According to optB88-vdW, In₂AgNi₂Cu₃ [R3m] has a computed VBM–CBM gap of 0.0 eV.

According to r²SCAN, Ti₅CuS₁₀ [P1̄] has a K0 of 56 GPa.

According to r²SCAN, AgCu2I4 [P-42m] (-1% biaxial strain in the (110) plane) has a V/N of 32 Å3/atom.

According to r²SCAN, Co₉ZrSc₂ [R3̄m] has a V/N of 13 Å3/atom.